First-principles data

1. Ti2CoPt2CuZn2 in #115: DFT-r2SCAN magnetic moment 0.00 μB per formula unit
2. PdIn3 in #63: DFT-r2SCAN total spin moment 0.00 μB per formula unit
3. Tl2AgTaS4 in #8: r²SCAN+rVV10 magnetic moment per formula unit 0.00 μB
4. CuCdSn4O6 in #6: DFT-r2SCAN (remark: another spin order may be lower) magnetic moment 0.82 μB per formula unit